DFT results

Formula, Method, Remark, Result
"GaAs0.9375P0.0625/Al0.6875Ga0.3125As0.875P0.125 heterojunction, coherently strained to (001)-oriented GaAs", HSE06 with spin–orbit coupling, -, ΔEc (Al0.6875Ga0.3125As0.875P0.125 relative to GaAs0.9375P0.0625) 0.168 eV; ΔEv (GaAs0.9375P0.0625 relative to Al0.6875Ga0.3125As0.875P0.125) 0.426 eV; computed band gap Eg of GaAs0.9375P0.0625 1.35 eV; computed band gap Eg of Al0.6875Ga0.3125As0.875P0.125 1.95 eV
Si0.9375Sn0.0625/Si0.40625Ge0.59375 on Si(001), HSE06 with spin–orbit coupling, -, ΔEc (Si0.40625Ge0.59375 relative to Si0.9375Sn0.0625) 0.233 eV; ΔEv (Si0.9375Sn0.0625 relative to Si0.40625Ge0.59375) -0.366 eV; computed band gap Eg of Si0.9375Sn0.0625 0.846 eV; computed band gap Eg of Si0.40625Ge0.59375 0.713 eV
"AlAs0.4375Sb0.5625/In0.1875Al0.8125As heterojunction, coherently strained to (001)-oriented AlAs0.4375Sb0.5625", HSE06 with spin–orbit coupling, -, ΔEc (In0.1875Al0.8125As relative to AlAs0.4375Sb0.5625) -0.163 eV; ΔEv (AlAs0.4375Sb0.5625 relative to In0.1875Al0.8125As) 0.301 eV; computed band gap Eg of AlAs0.4375Sb0.5625 1.515 eV; computed band gap Eg of In0.1875Al0.8125As 1.654 eV
"In0.5Ga0.5P/In0.3125Al0.5Ga0.1875P heterojunction, coherently strained to (001)-oriented GaAs", HSE06 with spin–orbit coupling, -, ΔEc (In0.3125Al0.5Ga0.1875P relative to In0.5Ga0.5P) -0.0973 eV; ΔEv (In0.5Ga0.5P relative to In0.3125Al0.5Ga0.1875P) 0.226 eV; computed band gap Eg of In0.5Ga0.5P 1.94 eV; computed band gap Eg of In0.3125Al0.5Ga0.1875P 2.07 eV
"Al0.5625Ga0.4375As0.6875Sb0.3125/Al0.125Ga0.875As0.8125Sb0.1875 heterojunction, coherently strained to (001)-oriented GaP0.5Sb0.5", HSE06 with spin–orbit coupling, -, ΔEc (Al0.125Ga0.875As0.8125Sb0.1875 relative to Al0.5625Ga0.4375As0.6875Sb0.3125) -0.455 eV; ΔEv (Al0.5625Ga0.4375As0.6875Sb0.3125 relative to Al0.125Ga0.875As0.8125Sb0.1875) -0.050 eV; computed band gap Eg of Al0.5625Ga0.4375As0.6875Sb0.3125 1.565 eV; computed band gap Eg of Al0.125Ga0.875As0.8125Sb0.1875 1.061 eV
GaSb/In0.5Al0.5As0.1875Sb0.8125 on GaSb(001), HSE06 with spin–orbit coupling, -, ΔEc (In0.5Al0.5As0.1875Sb0.8125 relative to GaSb) 0.186 eV; ΔEv (GaSb relative to In0.5Al0.5As0.1875Sb0.8125) 0.200 eV; computed band gap Eg of GaSb 0.589 eV; computed band gap Eg of In0.5Al0.5As0.1875Sb0.8125 0.975 eV
"Zn0.6875Mg0.3125Se0.0625Te0.9375/Hg0.1875Mg0.8125Se0.875Te0.125 heterojunction, coherently strained to (110)-oriented GaSb", HSE06 with spin–orbit coupling, -, ΔEc (Hg0.1875Mg0.8125Se0.875Te0.125 relative to Zn0.6875Mg0.3125Se0.0625Te0.9375) -0.986 eV; ΔEv (Zn0.6875Mg0.3125Se0.0625Te0.9375 relative to Hg0.1875Mg0.8125Se0.875Te0.125) 0.899 eV; computed band gap Eg of Zn0.6875Mg0.3125Se0.0625Te0.9375 2.211 eV; computed band gap Eg of Hg0.1875Mg0.8125Se0.875Te0.125 2.124 eV
"GaSb/In0.3125Ga0.6875As0.375Sb0.625 heterojunction, coherently strained to (001)-oriented Al0.3125Ga0.6875Sb", HSE06 with spin–orbit coupling, -, ΔEc (In0.3125Ga0.6875As0.375Sb0.625 relative to GaSb) -0.416 eV; computed band gap Eg of GaSb 0.557 eV
"In0.0625Ga0.9375As/Al0.625Ga0.375As0.9375Sb0.0625 heterojunction, coherently strained to (110)-oriented AlAs0.9375P0.0625", HSE06 with spin–orbit coupling, -, ΔEc (Al0.625Ga0.375As0.9375Sb0.0625 relative to In0.0625Ga0.9375As) 0.320 eV; ΔEv (In0.0625Ga0.9375As relative to Al0.625Ga0.375As0.9375Sb0.0625) 0.241 eV; computed band gap Eg of In0.0625Ga0.9375As 1.20 eV; computed band gap Eg of Al0.625Ga0.375As0.9375Sb0.0625 1.76 eV
Ge/Hg0.0625Zn0.9375Se on GaAs(110), HSE06 with spin–orbit coupling, this method failed a lab check: barrier for electrons, ΔEc (Hg0.0625Zn0.9375Se relative to Ge) -0.029 eV
"AlP/In0.0625Ga0.9375P0.75Sb0.25 heterojunction, coherently strained to (001)-oriented GaP", HSE06 with spin–orbit coupling, -, ΔEc (In0.0625Ga0.9375P0.75Sb0.25 relative to AlP) 0.413 eV; ΔEv (AlP relative to In0.0625Ga0.9375P0.75Sb0.25) -1.40 eV; computed band gap Eg of AlP 2.20 eV; computed band gap Eg of In0.0625Ga0.9375P0.75Sb0.25 1.22 eV
BaTiO3/SrZr0.25Sn0.75O3 on BaTiO3(001), a dielectric-dependent hybrid with spin–orbit coupling, this method failed a lab check: barrier for electrons, ΔEc (SrZr0.25Sn0.75O3 relative to BaTiO3) 1.397 eV
"In0.0625Al0.5625Ga0.375N/In0.125Al0.875N heterojunction, coherently strained to (0001)-oriented AlN", HSE06 with spin–orbit coupling, -, ΔEc (In0.125Al0.875N relative to In0.0625Al0.5625Ga0.375N) 0.150 eV; computed band gap Eg of In0.0625Al0.5625Ga0.375N 4.02 eV; computed band gap Eg of In0.125Al0.875N 4.46 eV
"GaAs0.4375P0.5625/GaP heterojunction, coherently strained to (001)-oriented GaP", HSE06 with spin–orbit coupling, -, ΔEc (GaP relative to GaAs0.4375P0.5625) 0.013 eV; ΔEv (GaAs0.4375P0.5625 relative to GaP) 0.353 eV; computed band gap Eg of GaAs0.4375P0.5625 1.851 eV; computed band gap Eg of GaP 2.218 eV
AlAs0.3125P0.6875/GaP on GaP(001), HSE06 with spin–orbit coupling, -, ΔEc (GaP relative to AlAs0.3125P0.6875) 0.595 eV; ΔEv (AlAs0.3125P0.6875 relative to GaP) -0.319 eV; computed band gap Eg of AlAs0.3125P0.6875 1.942 eV; computed band gap Eg of GaP 2.218 eV
SrZrO3/KNbO3 on SrZrO3(001), a dielectric-dependent hybrid with spin–orbit coupling, this method failed a lab check: barrier for electrons, ΔEc (KNbO3 relative to SrZrO3) -2.45 eV